Formula & Space group & System & experiment & Theory & Result \\
\hline
Se2Te4Ti3 & #164 & - & - & PBEsol+DMFT & γ_el 11.682 mJ/(mol K²) \\
Mn3CP & Cmcm & - & - & DFT (r2SCAN) & E_hull 48 meV per atom; cohesive energy E_c 4.44 eV/atom; total DOS at the Fermi energy 0.42 per eV per atom; bare linear specific-heat coefficient γ_b 4.90 mJ/(mol K²); density 6.28 g cm⁻³ \\
Co4Ni2Pd3 & #12 & - & - & DFT (r2SCAN) & E_hull 70 meV per atom; cohesive energy E_c 4.46 eV/atom; total DOS at the Fermi energy 0.71 per eV per atom; bare linear specific-heat coefficient γ_b 15.12 mJ/(mol K²); density 10.12 g cm⁻³ \\
Ba3Bi2InO9 & P-3m1 & - & - & DFT (r2SCAN) & E_hull 0.0 meV per atom; cohesive energy E_c 4.67 eV/atom; total DOS at the Fermi energy 0.06 per eV per atom; bare linear specific-heat coefficient γ_b 2.0 mJ/(mol K²); density 7.70 g cm⁻³; heat of formation with spin-orbit effects included -2.026 eV/atom \\
YFe2C2 & I4/mmm & - & - & PBEsol+DMFT & γ_el 5.915 mJ/(mol K²) \\
alpha-O5V2 & #59 & - & standard entropy 31.3 cal/(mol K) (298.15 K) & r2SCAN+rVV10, harmonic & maximum phonon frequency (r2SCAN) 1106 cm^-1; entropy of lattice vibrations at 298 K at the r2SCAN level 124.6 J/(mol K); largest imaginary phonon frequency (r2SCAN, given as negative, 0 if none) 0 cm^-1; harmonic lattice heat capacity per unit volume C_V/V at 298 K (r2SCAN including dispersion) 2.380 MJ/(m³·K) \\
CoFe6Ir5 & #71 & - & - & DFT (r2SCAN) & E_hull 48 meV per atom; cohesive energy E_c 5.85 eV/atom; total DOS at the Fermi energy 0.78 per eV per atom; bare linear specific-heat coefficient γ_b 22.1 mJ/(mol K²); density 14.1 g cm⁻³; heat of formation with spin-orbit effects included -0.149 eV/atom \\
AlGaO8P2 & #5 & - & - & DFT (r2SCAN) & heat capacity at constant volume (50 K) 35 J/(mol K); heat capacity at constant volume (100 K) 77 J/(mol K); heat capacity at constant volume (200 K) 142 J/(mol K); heat capacity at constant volume (298 K) 186 J/(mol K); heat capacity at constant volume (600 K) 253 J/(mol K); heat capacity at constant volume (1000 K) 280 J/(mol K) \\
wurtzite-derived N2SiZn & - & - & - & DFT (r2SCAN) & heat capacity at constant volume (50 K) 6.0 J/(mol K); heat capacity at constant volume (100 K) 20.4 J/(mol K); heat capacity at constant volume (200 K) 44.8 J/(mol K); heat capacity at constant volume (298 K) 62.8 J/(mol K); heat capacity at constant volume (600 K) 86.4 J/(mol K); heat capacity at constant volume (1000 K) 94.4 J/(mol K) \\
BaAg3F12 & R-3c & - & - & DFT (r2SCAN) & E_hull 54 meV per atom; cohesive energy E_c 2.98 eV/atom; total DOS at the Fermi energy 0.60 per eV per atom; bare linear specific-heat coefficient γ_b 22.6 mJ/(mol K²); density 4.94 g cm⁻³ \\
Ag2HgS2SnTe2 & #42 & - & - & r2SCAN+rVV10 & E_hull 80 meV per atom; cohesive energy E_c 2.90 eV/atom; total DOS at the Fermi energy 0.015 per eV per atom; bare linear specific-heat coefficient γ_b 0.32 mJ/(mol K²); density 6.21 g cm⁻³; heat of formation with spin-orbit effects included -0.186 eV/atom \\
S3TiV & #11 & - & - & DFT (r2SCAN) & E_hull 52 meV per atom; cohesive energy E_c 5.06 eV/atom; total DOS at the Fermi energy 0.25 per eV per atom; bare linear specific-heat coefficient γ_b 2.95 mJ/(mol K²); density 3.69 g cm⁻³ \\
MgN2 & #166 & - & - & r2SCAN, harmonic, at constant volume & r2SCAN harmonic phonon heat capacity at 298 K 53.7 J/(mol K) \\
Mo3Ni & Cmmm & - & - & DFT (r2SCAN) & E_hull 86 meV per atom; cohesive energy E_c 5.32 eV/atom; total DOS at the Fermi energy 0.84 per eV per atom; bare linear specific-heat coefficient γ_b 7.92 mJ/(mol K²); density 10.02 g cm⁻³ \\
Ga2InTe3 & #12 & - & - & r2SCAN+rVV10, harmonic, at constant volume & r2SCAN harmonic phonon heat capacity at 298 K 144.0 J/(mol K) \\
F5LiMnNa2 & #46 & - & - & a learned potential, harmonic, at constant volume, on a structure that the potential relaxed and DFT didn't & MLIP harmonic C_V(298 K) 194.4 J/(mol K) \\
Co5Fe2Ti & #139 & - & - & DFT (r2SCAN) & E_hull 46 meV per atom; cohesive energy E_c 4.87 eV/atom; total DOS at the Fermi energy 0.81 per eV per atom; bare linear specific-heat coefficient γ_b 15.20 mJ/(mol K²); density 8.03 g cm⁻³ \\
CaNiP2Pd & #119 & under uniaxial strain of +1.2% in the [001] direction & - & PBEsol+DMFT & γ_el 6.095 mJ/(mol K²) \\
Ga3RuZr2 & #194 & - & - & DFT (r2SCAN) & E_hull 26 meV per atom; cohesive energy E_c 5.02 eV/atom; total DOS at the Fermi energy 0.53 per eV per atom; bare linear specific-heat coefficient γ_b 7.50 mJ/(mol K²); density 8.17 g cm⁻³ \\
InSnTi6 & #25 & - & - & PBEsol+DMFT & γ_el 21.248 mJ/(mol K²) \\
Bi8Ca8GaSe32Y7 & #8 & - & - & r2SCAN, quasi-harmonic to first order, at constant pressure, with the electrons' part, if any & r2SCAN-calculated heat capacity Cp at 300 K 1366 J/(mol K) \\
N4Zr3 & #12 & - & - & r2SCAN, harmonic & band-edge frequency ratio f_upper/f_lower of the first phononic bandgap calculated with r2SCAN (1 if no gap exists) 1; r2SCAN ZPE 68.9 meV per atom; entropy of lattice vibrations at 298 K at the r2SCAN level 124.6 J/(mol K) \\
IrPd5Sc6 & #65 & - & - & DFT (r2SCAN) & E_hull 0.0 meV per atom; cohesive energy E_c 5.27 eV/atom; total DOS at the Fermi energy 0.58 per eV per atom; bare linear specific-heat coefficient γ_b 16.4 mJ/(mol K²); density 7.80 g cm⁻³; heat of formation with spin-orbit effects included -0.947 eV/atom \\
Ba3Ca2Sr7 & #10 & - & - & DFT (r2SCAN) & E_hull 63 meV per atom; cohesive energy E_c 1.85 eV/atom; total DOS at the Fermi energy 0.83 per eV per atom; bare linear specific-heat coefficient γ_b 23.5 mJ/(mol K²); density 2.65 g cm⁻³ \\
SSeSn & #14 & - & - & a learned potential, harmonic, at constant volume, without any electrons' part, on a structure that the potential relaxed and DFT didn't & MLIP harmonic C_V(298 K) 69.3 J/(mol K) \\
LaRhPF & P4/nmm & - & - & DFT (r2SCAN) & E_hull 28 meV per atom; cohesive energy E_c 5.77 eV/atom; total DOS at the Fermi energy 0.24 per eV per atom; bare linear specific-heat coefficient γ_b 2.28 mJ/(mol K²); density 7.18 g cm⁻³ \\
Pd3TiZr2 & #74 & - & - & DFT (r2SCAN) & E_hull 81 meV per atom; cohesive energy E_c 5.30 eV/atom; total DOS at the Fermi energy 0.80 per eV per atom; bare linear specific-heat coefficient γ_b 11.34 mJ/(mol K²); density 8.72 g cm⁻³ \\
Tl3U3HfS8 & R-3m & - & - & r2SCAN+rVV10 & E_hull 63 meV per atom; cohesive energy E_c 5.17 eV/atom; total DOS at the Fermi energy 0.17 per eV per atom; bare linear specific-heat coefficient γ_b 6.0 mJ/(mol K²); density 7.14 g cm⁻³; heat of formation with spin-orbit effects included -1.368 eV/atom \\
Ti2AuSi2 & P4/mbm & - & - & DFT (r2SCAN) & E_hull 28 meV per atom; cohesive energy E_c 5.03 eV/atom; total DOS at the Fermi energy 0.50 per eV per atom; bare linear specific-heat coefficient γ_b 5.95 mJ/(mol K²); density 7.67 g cm⁻³; heat of formation with spin-orbit effects included -0.627 eV/atom \\
CTaTi2 & #194 & - & - & PBEsol+DMFT & γ_el 9.928 mJ/(mol K²) \\
NiSi2 & Fm-3m & +0.75% biaxial strain in the (110) plane & - & PBEsol+DMFT & γ_el 2.142 mJ/(mol K²) \\
non-crystalline SbS (atomic ratio Sb:S = 38:62) & - & - & - & r2SCAN+rVV10 & phonon contribution to the entropy at 300 K 4.38 k_B per atom; phonon zero-point energy 32.8 meV per atom \\